Task: estimate the r2SCAN result for NdPt4Hg [F-43m].
Answer: conventional cell volume (Z = 4) 446.2 Å³

Q: What does r2SCAN give for La1 Na1 Te2 [R3̄m, no. 166]?
A: The conventional cell volume (hexagonal axes) is 419.0 Å³ and the number of atoms in the cell is 12.

Q: What does HSE06 give for Al1 Ge1 In1 Sb4 Zn1 [I4̄, no. 82]?
A: The conventional cell volume (Z = 2) is 485.1 Å³.

Q: What does PBEsol give for Be1 Hg3 S4 [P4̄3m, no. 215]?
A: The conventional cell volume (Z = 1) is 176.5 Å³ and the volume per atom is 22.06 Å³.

Task: estimate the PBEsol result for Cd1 Cu2 Ge1 S2 Se2 [C2, no. 5].
Answer: conventional cell volume 334.4 Å³ and number of atoms in the cell 16

Task: estimate the r²SCAN+rVV10 result for Cd1 Cl6 Cs2 Li2 [C2/m, no. 12].
Answer: conventional cell volume (Z = 2) 621.3 Å³

Q: What does HSE06 give for AuAl4Si [P4/mmm]?
A: The conventional cell volume is 108.6 Å³, the number of atoms in the cell is 6 and the volume per atom is 18.10 Å³.

Q: What does rev-vdW-DF2 give for As1 P1 Si1 Sn1 [R3m, no. 160]?
A: The conventional cell volume (hexagonal axes) is 272.4 Å³ and the number of atoms in the cell is 12.